| Formula | Space group | Functional | Result |
|---|---|---|---|
| SrY2HfSe6 | C2/m | r2SCAN+rVV10 | unit cell volume 1128 Å³; number of atoms in the cell 40 |
| ZrPt8 | I4/mmm | SevenNet-l3i5 (machine-learned potential) | cell volume 290.8 Å³; number of formula units Z 2 |